Calculated properties

We ran PBEsol on tetragonal zirconium tantalum carbide Zr₄TaC₄ [I4/m] and found that its cell volume V (Z = 2) is 246.1 Å³.

We ran HSE06 on tetragonal magnesium cadmium mercury selenide MgCd₂Hg₂Se₅ [I4̄m2] and found that its unit cell volume is 572.8 Å³, its number of atoms in the cell is 20 and its volume per atom is 28.64 Å³.